formula & space group & system & theory & remark & net spin moment [μ_B/atom] \\
\hline
Bi3TaO8 (bismuth tantalum oxide) & Pc, no. 7 & - & r2SCAN+rVV10 & - & 0.00 \\
zircon-type YbPO4 & - & - & HSEsol & in its own antiferromagnetic order & 0.00 \\
intermetallic CoMn2Ni & P4/mmm, no. 123 & using the CoPt2Ni cell parameters & DFT-HSE06 & - & 2.67 \\
Cu4SnO4 (copper tin oxide) & P1, no. 1 & - & r2SCAN+rVV10 & - & 0.00 \\
Cs2KNiF6 (cesium potassium nickel fluoride) & Fm-3m, no. 225 & (110) surface plane, slab thickness = 6.3 Å & WC & - & 0.10 \\
KCrOsO6 & P312 & (11-20) surface, 5.1 Å film & HSEsol & not the ground state & 0.11 \\
T′-Nd2CuO4 & - & - & optB86b-vdW & 4f moments left out & 0.01 \\
intermetallic CrRh2Pb & I4/mmm, no. 139 & - & DFT (LDA) & - & 0.00 \\
EuMgCdAs2 (europium magnesium cadmium arsenide) & P3m1, no. 156 & - & DFT-r2SCAN & - & 1.40 \\
NaLi4Sc6Cr3O6(CO3)10 & P-1, no. 2 & - & DFT-r2SCAN & - & 0.00 \\
Ba7InBi2O2 (barium indium bismuth oxide) & I4/mmm, no. 139 & - & r2SCAN+rVV10 & - & 0.00 \\
K4PdPtAs2 & C2/m & - & r2SCAN+rVV10 & - & 0.13 \\
Nb5O7 (niobium oxide) & Pmm2, no. 25 & - & DFT-r2SCAN & - & 0.00 \\
double perovskite La2NiRuO6 & - & - & r2SCAN+U & - & 0.00 \\
intermetallic Ti3Ag3Au & Cmmm, no. 65 & biaxial ε∥ = -2.4%, (010) plane & MS-B86bl & - & 0.11 \\
ZrCl2 (zirconium chloride) & P-1, no. 2 & - & r2SCAN+rVV10 & - & 0.00 \\